With HSE, we obtain for Tl2Mn2VTe6 (C2/m) a calculated energy gap of 0.0 eV. With LDA, we obtain for CaTiBr5 (C2/c) a largest atomic spin magnetic moment of 0.891 μB.